Calculated properties

Crystal, Symmetry, System, Method, Remark, Result
C₁₁H₁₁BrO₂S, P1̄, -, r²SCAN+rVV10, -, computed minimum direct band gap 3.95 eV
thiospinel ZnCo₂S₄, -, -, r²SCAN, -, "single-axis rms displacement u_rms (Zn, 0 K) 0.043 Å; single-axis rms displacement u_rms (Co, 0 K) 0.036 Å; single-axis rms displacement u_rms (S, 0 K) 0.044 Å"
CsZnCrSe₃, P2₁/m, -, r²SCAN+rVV10, -, hull distance 36 meV/atom; E_coh 3.41 eV atom⁻¹; D_calc 5.07 g/cm3
LaCu4Si2, Cmmm, -, r²SCAN, -, silicon 3p occupation number per atom 3.2; centre of gravity of the occupied Si 3p states with respect to the Fermi energy -3.52 eV
Ba₂Co₂ClF₇, P2₁/m, -, r²SCAN+U, -, √⟨u_a²⟩ of Ba at 298 K 0.108 Å; b-axis RMS displacement of Ba at 298 K 0.094 Å; √⟨u_c²⟩ of Ba at 298 K 0.091 Å; √⟨u_a²⟩ of Co at 298 K 0.091 Å; b-axis RMS displacement of Co at 298 K 0.084 Å; √⟨u_c²⟩ of Co at 298 K 0.088 Å
MgInGaO₄, R3m, -, r²SCAN, -, hull distance 30 meV/atom; E_coh 4.87 eV atom⁻¹; D_calc 5.58 g/cm3
CuGeS₃, P2₁/m, -, r²SCAN+rVV10, -, "single-axis rms displacement u_rms (Cu, 298 K) 0.129 Å; single-axis rms displacement u_rms (Ge, 298 K) 0.108 Å; single-axis rms displacement u_rms (S, 298 K) 0.122 Å"
ScZr₃Zn₈, P3m1, "Ta_Zr center (next to 12 Zn and 4 Zr), 1 in every 9 substituted", DFT-LDA, doubtful: it includes the strain energy of another functional's geometry, ΔE_sub 0.71 eV